According to r²SCAN+rVV10, BaLiP (P6_3/mmc) has a G of 32 GPa and a tensile modulus of 77 GPa.

According to r²SCAN+rVV10, Cu2FeInTe4 (I-4) has a G of 18.7 GPa, a tensile modulus of 50.5 GPa, a Poisson coefficient of 0.35, a D_calc of 6.02 g cm⁻³, a K of 55.1 GPa and a universal elastic anisotropy index of 0.64.

According to r²SCAN+rVV10, C13H8Cu2N3O4 (Cc) has a G of 12.1 GPa, a tensile modulus of 32.6 GPa, a Poisson coefficient of 0.35, a D_calc of 2.07 g cm⁻³, a K of 27.2 GPa and a universal elastic anisotropy index of 8.5.

According to r²SCAN+rVV10, ZnAlNOF6 (Pnma) has a G of 29 GPa and a tensile modulus of 68 GPa.

At the r2SCAN level, Rh2WO6 (P42/mnm) shows a G of 86.7 GPa, a tensile modulus of 234 GPa, a Poisson coefficient of 0.35, a D_calc of 8.31 g cm⁻³, a K of 255 GPa and a universal elastic anisotropy index of 4.3.

According to r2SCAN, W3FeB3 (Cmcm) has a G of 202 GPa, a tensile modulus of 505 GPa, a Poisson coefficient of 0.25, a D_calc of 14.7 g cm⁻³, a K of 337 GPa and a universal elastic anisotropy index of 0.24.

According to r2SCAN, BaLa2Au6 (P6/mmm) has a G of 15.2 GPa, a tensile modulus of 42.5 GPa, a Poisson coefficient of 0.40, a D_calc of 11.6 g cm⁻³, a K of 65.6 GPa and a universal elastic anisotropy index of 1.6.

At the r2SCAN level, CrSnSe3 (R-3) shows a G of 26.7 GPa, a tensile modulus of 70.2 GPa, a Poisson coefficient of 0.32, a D_calc of 5.70 g cm⁻³, a K of 63.4 GPa and a universal elastic anisotropy index of 0.07.

At the r2SCAN level, PtRhRuTi (Pmmm) shows a G of 149 GPa, a tensile modulus of 376 GPa, a Poisson coefficient of 0.26, a D_calc of 13 g cm⁻³, a K of 265 GPa and a universal elastic anisotropy index of 0.61.

At the r²SCAN+U level, NiRuF6 (R-3) shows a G of 31.5 GPa, a tensile modulus of 75.3 GPa, a Poisson coefficient of 0.20, a D_calc of 4.70 g cm⁻³, a K of 38.0 GPa and a universal elastic anisotropy index of 2.5.

According to r²SCAN+rVV10, Br4S9V4 (P4/nmm) has a G of 9.0 GPa, a tensile modulus of 23.0 GPa, a Poisson coefficient of 0.28, a D_calc of 3.22 g cm⁻³, a K of 16.9 GPa and a universal elastic anisotropy index of 3.5.

At the r2SCAN level, As6O24SrZr4 (R-3) shows a G of 36.3 GPa, a tensile modulus of 87.1 GPa, a Poisson coefficient of 0.20, a D_calc of 3.80 g cm⁻³, a K of 44.6 GPa and a universal elastic anisotropy index of 0.97.